- zircon-type scandium vanadate, positive charge carriers (holes): PBEsol on HSE06 bands conductivity mass at 300 K (a) 2.8 m_e, conductivity mass at 300 K (c) 6.2 m_e